compound; space group; system; functional; theoretical smallest valence-to-conduction band separation at the same k-point [eV]; density ρ [g/cc]; measured
KO₃P; P2₁/c, monoclinic; spin polarization neglected; HSE06; 6.88; 2.30; KO3P (phase not stated): density 2.45 g/cm³ (293 K)